Calculated properties

Q: What does r²SCAN give for Mo2Al2C (P63/mmc)?
A: The volume of the unit cell (Z = 2) is 144.9 Å³.

Task: estimate the PBE+D3 result for Ag2FBr (No. 129).
Answer: conventional cell volume (Z = 2) 161.3 Å³

Task: estimate the PBEsol result for Sc2N (No. 186).
Answer: volume of the conventional unit cell (Z = 2) 93.91 Å³ and volume per atom 15.65 Å³

Q: What does PBEsol give for LaPtPdAl2 (P4/nmm)?
A: The volume of the unit cell (10 atoms) is 191.6 Å³ and the volume per atom is 19.16 Å³.

Q: What does HSE03 give for Rh2La2MgLiSi4 (No. 21)?
A: The unit-cell volume is 364.4 Å³, the number of formula units Z is 2 and the volume per atom is 18.22 Å³.

Task: estimate the PET-OMat-S (machine-learned potential) result for Bi3Sr6IBr2 (No. 12).
Answer: cell volume (Z = 2) 962.5 Å³

Q: What does SevenNet-0+D3(BJ) (machine-learned potential) give for C9H14Cl6N2O4 (No. 4)?
A: The volume of the conventional unit cell (Z = 2) is 824.1 Å³.

Q: What does r²SCAN give for barium thorate (BaThO3) (No. 63)?
A: The volume of the conventional unit cell is 364.4 Å³ and the number of atoms in the cell is 20.

Q: What does r2SCAN+D4 give for BiSb (R3m)?
A: The cell volume (hexagonal axes, 6 atoms) is 200.6 Å³.

Q: What does r²SCAN give for W2IrPt (P4/mmm)?
A: The unit cell volume is 60.32 Å³ and the number of atoms in the cell is 4.

Task: estimate the MACE-MPA-0 (machine-learned potential) result for Al2PtCoMo12 (No. 202).
Answer: unit cell volume 979.8 Å³, number of formula units Z 4 and volume per atom 15.31 Å³

Task: estimate the r²SCAN result for Bi2Sr2O2S3 (No. 12).
Answer: volume of the unit cell 411.7 Å³ and number of formula units Z 2

Q: What does r2SCAN+rVV10 give for GeVTe4 (No. 36)?
A: The volume of the unit cell (24 atoms) is 670.3 Å³.

Task: estimate the PBE result for ordered Hf0.5Zr0.5N (No. 59).
Answer: cell volume V 95.28 Å³, number of atoms in the cell 8 and volume per atom 11.91 Å³

Q: What does PBEsol give for Cu2Y2S5 (No. 84)?
A: The unit cell volume is 349.7 Å³ and the number of formula units Z is 2.

Task: estimate the r²SCAN result for Zr10NbW (P-1).
Answer: unit cell volume (Z = 1) 265.5 Å³